DFT results

| compound | space group | case | theory | result |
|---|---|---|---|---|
| iron(III) oxychloride (FeOCl) | P2/c, #13 | at the lattice parameters of FeOBr | BEEF-vdW | highest spin magnetic moment among all atomic sites 3.743 μ_B |
| holmium cobalt germanide (Ho<sub>3</sub>Co<sub>2</sub>Ge<sub>4</sub>) | C2/m, #12 | - | r2SCAN meta-GGA | formation enthalpy -0.7 eV atom⁻¹ |